Calculated properties

CuPt<sub>4</sub>Ca<sub>2</sub>Si<sub>3</sub> in P-4m2 / r2SCAN (remark: elastically unstable) / density 9.63 g/cm³